Simulation summary

## Ru9Be3O4 in P3m1
r2SCAN, harmonic results
softest optical mode frequency at the Γ point (r2SCAN, negative for an unstable mode): 46 cm-1
highest Γ-point phonon frequency without LO-TO splitting (r2SCAN): 956 cm-1
r2SCAN frequency of the softest cell-doubling mode (imaginary shown as negative): 21 cm-1
wavenumber of the largest imaginary mode at the r²SCAN level (written as negative, 0 if absent): 0 cm-1
max. phonon freq. (r2SCAN): 1017 cm-1
first moment of the normalized r2SCAN phonon density of states: 370 cm-1

## tetragonal Y4Se7 in No. 111
r2SCAN+rVV10 results
magnetic moment per atom: 0.00 μB per atom

## GaAl4BAs6 in P3m1
HSEsol results
calculated smallest valence-to-conduction band gap at the same k-point: 0.928 eV

## orthorhombic Mn2FeAl in No. 25
r²SCAN results
Fermi-level DOS projected onto Mn 3d orbitals (per eV per Mn atom): 0.38
Fermi-level DOS projected onto Fe 3d orbitals (per eV per Fe atom): 0.78
Fermi-level DOS projected onto Al 3p orbitals (per eV per Al atom): 0.18

## monoclinic PdPO4·H2O in No. 15
r²SCAN results
maximum integrated spin magnetization within an atomic sphere: 0.57 μ_B
altermagnetic stabilisation energy, min E_other − min EAM: -0.3 meV per magnetic atom

## Rh6Zn5Ge in Cmmm
r²SCAN results
real part of the dielectric function at 633 nm: 1.5
imaginary part of the dielectric function at 633 nm: 15

## tetragonal Nb2Se in No. 129, 2D slab, 2L
r2SCAN+D3(BJ) results
cleavage energy Ecl: 0.72 J m⁻²

## La3CoWO6S3 in P63/m, Zr on La's site, in the growth that favours it most
r2SCAN with HSE06 band edges results
remark: further charges may be stable
E_form at the VBM (q = +1): 0.85 eV

## 4H-GaP, temperature: 300
HSE06 results
lattice contribution to the thermal conductivity at 300 K, maximum over all directions (Boltzmann transport, HSE06): 102.97 W m-1 K-1
HSE06-BTE average κ_lat at 300 K with no isotope scattering: 106.29 W m-1 K-1
relative weight of the four-phonon channel in the scattering of phonons that carry heat, from HSE06-based Boltzmann transport at 300 K: 16.0 %
phonon mean-free-path at a normalised accumulated thermal conductivity of 0.5 at 300 K (Peierls–Boltzmann equation, HSE06): 1002.0 nm
lattice thermal conductivity κa at 300 K (Boltzmann transport, HSE06 hybrid functional): 102.97 W m-1 K-1
κph,b (300 K, HSE06 BTE): 102.97 W m-1 K-1
measured: GaP (cubic, F-43m): thermal conductivity 75.2 W/(m K) (298 K)

## tetragonal NaGaS2 in No. 122
r²SCAN results
volume per atom: 22.8 Å3/atom

## hexagonal La3WO6(BO3) in No. 173
r2SCAN shifted to the HSE06 gap results
zero-frequency electronic refractive index: 2.02
ε_inf: 4.09
refractive index at 589 nm: 2.06
long-wavelength Δn: 0.038
birefringence Δn at 589 nm: 0.044
constringence: 34

## chalcopyrite ZnSiAs2, neutral Zn vacancy, μ_Zn at the Zn-rich limit
r²SCAN results
formation energy before relaxation: 2.95 eV
change in total magnetic moment: 0.0 μ_B

## monoclinic Ta4Pd3Se16 in No. 12
r2SCAN+rVV10 results
Fermi-level DOS projected onto Pd 4d orbitals (per eV per Pd atom): 0.29
Fermi-level DOS projected onto Ta 5d orbitals (per eV per Ta atom): 0.29
Fermi-level DOS projected onto Se 4p orbitals (per eV per Se atom): 0.17

## cubic CaMn3Ga4O12 in No. 204
r2SCAN+U results
remark: metallic, and in good metals electrons carry most of the heat
bulk-to-shear modulus ratio: 2.31
longitudinal wave speed cL: 7.61 km s⁻¹
vt: 3.99 km s⁻¹
mean sound velocity vm: 4.46 km s⁻¹
Debye temperature θD: 616 K
lower limit of lattice thermal conductivity: 1.9 W m-1 K-1

## alpha-PbO2-type SnO2 in Pbcn
r²SCAN results
remark: without LO-TO splitting
ω_max(Γ): 743 cm-1
measured: SnO2 (rutile, P42/mnm): highest zone-centre phonon 776 cm⁻¹ (B2g Raman)

## hexagonal NaMnCrTe3 in No. 188
r²SCAN results
volume per atom: 25.6 Å3/atom